We ran r2SCAN meta-GGA on Ca5Pd2Bi [I4/mcm] and found that its cell volume (32 atoms) is 913.6 Å³.
We ran SevenNet-l3i5 (machine-learned potential) on Ge3P8Sn3 [R3] and found that its unit cell volume (hexagonal axes) is 928.6 Å³ and its number of atoms in the cell is 42.